MoSeS/WSSe van der Waals heterostructure; r²SCAN+rVV10; binding energy between the layers: 17.8 meV/Å²; interlayer separation: 3.48 Å; interface dipole potential step: 0.0864 eV
LaMnGe3 [P63/mmc]; r²SCAN; density of states at the Fermi level: 0.42 per eV per atom
Ta0.5La0.25Nb0.25O2.25 glass; r²SCAN+rVV10 (remark: a learned potential made the glass); high-frequency dielectric constant ε∞: 4.23; static permittivity εs: 21.3
Cu2ZnSnSe3S [P1, no. 1]; r²SCAN+SOC (remark: The undoped crystal's own electrons and holes change the coefficient by 10 μV/K or more up to 10¹⁸ per cm³ at 300 K, up to 10¹⁹ at 600 K and up to 10²⁰ at 900 K, and the second set's often at heavier doping and lower temperature too. Those values, of which some even have their sign reversed, hang on the gap, and on giving electrons and holes the same relaxation time. r2SCAN usually makes a gap too narrow. HSE06 gives these bands a gap of 0.86 eV); intrinsic conductivity per unit relaxation time (σ/τ) at room temperature: 0.040 ×10¹⁸ per Ω m s; intrinsic conductivity per unit relaxation time (σ/τ) at T = 600 K: 0.55 ×10¹⁸ per Ω m s; intrinsic conductivity per unit relaxation time (σ/τ) at T = 900 K: 1.6 ×10¹⁸ per Ω m s
AgCu3S3 [R-3]; r²SCAN; imaginary part of the interband dielectric function at 3 eV: 2.7; imaginary part of the interband dielectric function at 5 eV: 4.9
GdSc2ZnN [P4/mmm, no. 123]; LDA+U+SOC; net magnetization: 1.5 Bohr magnetons per atom
C8H12 [C2/c, no. 15]; HSE06+D3(BJ) (remark: doubtful); directional harmonic mean hole mass ⟨1/mh*⟩⁻¹: 4.825 m₀
LaPd3Ge2 [P6_3/mmc, no. 194]; r²SCAN; average Bader charge of La: 1.60 e; average Bader charge of Pd: -0.47 e; average Bader charge of Ge: -0.10 e